Computed values

Ga4AlBAs4Sb2 (Cm)
functional: SevenNet-l3i5 (machine-learned potential)
conventional cell volume: 568.7 Å³
number of atoms in the cell: 24

Sb2S2Te (I41md)
functional: MACE-MPA-0+D3(BJ) (machine-learned potential)
remark: doubtful: it relaxed to a cell whose proportions differ from the given one's by over 8%
conventional cell volume (20 atoms): 585.5 Å³

trigonal Ca<sub>5</sub>SnTe<sub>6</sub> (P-3m1)
functional: HSE06+D3
conventional cell volume (Z = 1): 367.1 Å³

tetragonal LiLa<sub>2</sub>CuO<sub>2</sub>Te<sub>2</sub> (P-4m2)
functional: r2SCAN meta-GGA
conventional cell volume (8 atoms): 167.2 Å³